Crystal	Space group	Method	Binding energy of a hydrogen-like donor [meV]	Orbital radius of a hydrogen-like donor [Å]	Static permittivity that screens a point charge
BaAlO(BO$_{3}$)	P2$_{1}$/c	r²SCAN	102.2	7.3	10.4